Simulation summary

ordered CdGe0.5Si0.5P2 (I-4), temperature: 600, bands: hse06, carriers: holes, doping: 19 by AMSET without the carriers' screening of phonons (r2SCAN's bands fitted to HSE06's, without spin-orbit coupling) -> p-type Seebeck coefficient S (10¹⁹ cm⁻³, 600 K, AMSET) 395 μV/K, AMSET power factor S²σ at optimal hole doping at 600 K 29.2 μW/(cm K²), AMSET best-axis power factor S²σ at optimal hole doping at 600 K 29.3 μW/(cm K²), best-to-worst-axis S²σ ratio at 600 K from AMSET, at the hole concentration that maximises the best-axis S²σ 1.0, ZT_max (p-type, T = 600 K, κph assumed) 0.86
Cu3AgO2 (R-3m), temperature: 600, bands: hse06, carriers: holes, doping: 19 by AMSET without the carriers' screening of phonons (r2SCAN's bands fitted to HSE06's, with spin-orbit coupling) -> p-type Seebeck coefficient S (10¹⁹ cm⁻³, 600 K, AMSET) 457 μV/K, AMSET power factor S²σ at optimal hole doping at 600 K 12.7 μW/(cm K²), AMSET best-axis power factor S²σ at optimal hole doping at 600 K 15.6 μW/(cm K²), best-to-worst-axis S²σ ratio at 600 K from AMSET, at the hole concentration that maximises the best-axis S²σ 2.3, ZT_max (p-type, T = 600 K, κph assumed) 0.42